1. hexagonal boron nitride, aluminum–vacancy defect pair (Al_{B}–v_{B}): hybrid DFT (HSE06) (remark: Al_B–v_B(-3) has rearranged away from the named sites; Al_B–v_B(-3) may not be converged) net spin moment (charge -3) 0 μB
2. ordered Hf0.5Zr0.5O2 (space group Pc), aluminum–magnesium defect pair (Al_{Zr}–Mg_{Hf}), ordered alloy phase: hybrid DFT (HSE06) (remark: the host may rearrange around Al_Zr–Mg_Hf(0); Al_Zr–Mg_Hf can rearrange into a lower defect) net spin moment (charge 0) 1 μB
3. monoclinic ZrO2 (space group P21/c), La on Zr's site next to Ta on Zr's site: hybrid DFT (HSE06) net spin moment (charge +1) 1 μB, net spin moment (charge 0) 0 μB, net spin moment (charge -1) 1 μB
4. monoclinic hafnium dioxide, barium-for-hafnium substitution (Ba_{Hf}): hybrid DFT (HSE06) (remark: the host may rearrange around Ba_Hf(0)) net spin moment (charge 0) 0 μB
5. aluminium nitride, zinc–vacancy defect pair (Zn_{Al}–v_{Al}): hybrid DFT (HSE06) (remark: Zn_Al–v_Al can rearrange into a lower defect) net spin moment (charge -2) 2 μB, net spin moment (charge -3) 1 μB
6. C (space group Fd-3m), Ge on C's site next to Mg on C's site: hybrid DFT (HSE06) net spin moment (charge +1) 1 μB, net spin moment (charge 0) 0 μB, net spin moment (charge -1) 1 μB, net spin moment (charge -2) 0 μB
7. zinc-blende GaAs (space group F-43m), S on As's site next to interstitial H: hybrid DFT (HSE06) net spin moment (charge +2) 0 μB, net spin moment (charge 0) 0 μB